Computed values

PtNiGe2Si2 (space group R-3m)
functional: DFT-LDA
near-Fermi-level density of states (DOS, window half-width ≈ 0.2 eV): 0.340 states/eV per atom